DFT results

BaVS3 (Cmcm) | r2SCAN+rVV10 (remark: the magnetic order is undecided) | net moment per formula unit: 0.00 μB
Sc2FeAl3 (R-3m, rhombohedral) | r2SCAN+rVV10 | magnetic moment: 2.02 μB per formula unit
PaGe3 (Pm-3m) | r2SCAN+rVV10 | total magnetic moment: 0.00 μB per formula unit
CrPuO3 (Pnma, orthorhombic) | r2SCAN+U | total magnetic moment per formula unit: 0.00 μ_B